Calculations on GaAlF6 (gallium aluminum fluoride) (space group R-3, rhombohedral) with r2SCAN yield a hole mass (in the ab plane) of 9.8 m_e and a hole mass (along c) of 5.3 m_e. With r2SCAN+rVV10, we obtain for PaSeSBr (space group P3m1, trigonal) a hole mass (in the ab plane) of 1.8 m_e and a hole mass (along c) of 1.6 m_e. Calculations on NaAg2UCl8 (sodium silver uranium chloride) (space group P-1, triclinic) with r2SCAN+U yield a hole mass (at 9° from the normal to the ab plane) of 20 m_e and a hole mass (at 13° from b) of 42 m_e. Calculations on K2Ac2Hf3O10 (potassium actinium hafnium oxide) (space group I4/mmm, tetragonal) with r2SCAN yield a hole mass (in the ab plane) of 8.6 m_e and a hole mass (along c) of 3.9 m_e. Calculations on GdAg3Br6 (gadolinium silver bromide) (space group C2, monoclinic) with r2SCAN+rVV10 yield a hole mass (at 4° from [10−1]) of 0.59 m_e, a hole mass (at 4° from [101]) of 4.3 m_e and a hole mass (along b) of 6.6 m_e. With r2SCAN+rVV10, we obtain for C12H19NO4 (space group P21, monoclinic) a hole mass (along b) of 17 m_e and a hole mass (along a) of 28 m_e. Calculations on PrMoO4Cl (space group P21/c, monoclinic) with r2SCAN yield a hole mass (along b) of 0.93 m_e and a hole mass (along c) of 1.9 m_e. With r2SCAN, we obtain for Li5SiN3 (space group C2/c) a hole mass (along c) of 0.82 m_e, a hole mass (along b) of 3.0 m_e and a hole mass (normal to the bc plane) of 8.2 m_e. With r2SCAN+rVV10, we obtain for C12H13NO (space group P21) a hole mass (at 3° from a) of 1.2 m_e and a hole mass (at 3° from the normal to the ab plane) of 14 m_e. Calculations on K3IrO5 (space group P3121) with r2SCAN yield a hole mass (in the ab plane) of 13 m_e. With r2SCAN+rVV10, we obtain for CdB3O3(OH)5·H2O (space group P-1, triclinic) a hole mass (at 3° from b) of 10 m_e, a hole mass (at 11° from [10−1]) of 19 m_e and a hole mass (at 27° from [101]) of 44 m_e. With r2SCAN+U, we obtain for Tl3TiF6 (space group Immm) a hole mass (along a) of 14 m_e and a hole mass (along c) of 24 m_e. Calculations on SrBiO2F (space group P21/m, monoclinic) with r2SCAN yield a hole mass (at 2° from a) of 0.88 m_e, a hole mass (along b) of 1.3 m_e and a hole mass (at 2° from the normal to the ab plane) of 5.5 m_e. Calculations on Pb2PtF8 (lead platinum fluoride) (space group C2/m, monoclinic) with r2SCAN yield a hole mass (at 7° from [10−1]) of 1.5 m_e, a hole mass (along b) of 2.2 m_e and a hole mass (at 23° from the normal to the ab plane) of 3.1 m_e. Calculations on AgRhF4 (silver rhodium fluoride) (space group C2/c, monoclinic) with r2SCAN yield a hole mass (at 8° from a) of 2.2 m_e, a hole mass (at 8° from the normal to the ab plane) of 6.8 m_e and a hole mass (along b) of 13 m_e. Calculations on KBeP (potassium beryllium phosphide) (space group Pnma, orthorhombic) with r2SCAN yield a hole mass (along b) of 0.18 m_e and a hole mass (along a) of 28 m_e.